Simulation summary

Calculations on Cd3 S1 Se6 Zn4 (space group Cm) (under uniaxial strain of +1.5% in the [010] direction) with r2SCAN meta-GGA yield a CBM effective mass of 0.12 m₀.
With r²SCAN+rVV10, we obtain for Ag1 Ge4 Te5 (space group I4/mmm) a plasma frequency ω_p of 3.83 eV, an RMS Fermi velocity of 6.84 ×10⁵ m/s, a λ × ρ_0 of 23.9 ×10⁻¹⁶ Ω m², a plasma frequency along the direction where it is lowest of 3.74 eV, a maximum plasma frequency of 4.02 eV and a ρλ product along the best axis of 21.9 ×10⁻¹⁶ Ω m².
Calculations on mobile holes (h⁺) in Li1 N3 (space group C2/m) with HSE06+SOC yield a Seebeck coefficient α for a doping density of 1e+18/cm³ at 600 K of 742 μV/K, a Seebeck coefficient α for a doping density of 1e+19/cm³ at 600 K of 544 μV/K, a Seebeck coefficient α for a doping density of 1e+20/cm³ at 600 K of 348 μV/K and a Seebeck coefficient α for a doping density of 1e+21/cm³ at 600 K of 175 μV/K.
With r2SCAN meta-GGA, we obtain for Ba1 Ca2 Ga1 (space group P4/mmm) a density of electronic states at ε_F of 0.67 per eV per atom.
Calculations on conduction electrons in sulvanite-type Cu3NbSe4 with HSE06+SOC yield a maximum S²σ/τ at room temperature of 14 ×10¹⁰ W/(m K² s), a maximum S²σ/τ at 600 K of 34 ×10¹⁰ W/(m K² s) and a maximum S²σ/τ at 900 K of 46 ×10¹⁰ W/(m K² s).
With r²SCAN+rVV10, we obtain for Cs1 Hf1 Na1 S3 (space group Cmcm) an energy separation between the two highest valence bands of 0.14 eV.
With GGA-PBEsol, we obtain for a (001) film of Au4Cu2Zn3 (about 12 Å thick (on the ordered crystal's own axes), with Pd for the outermost Au) (remark: doubtful) a N(E) within ~0.2 eV of E_F of 0.313 states/eV per atom.
Calculations on Cu2 La1 O2 Sc1 Se2 (space group P4mm) with r2SCAN meta-GGA yield an E_hull of 101 meV per atom, an energy of cohesion of 5.39 eV atom⁻¹ and a mass density of 6.30 g/cm³.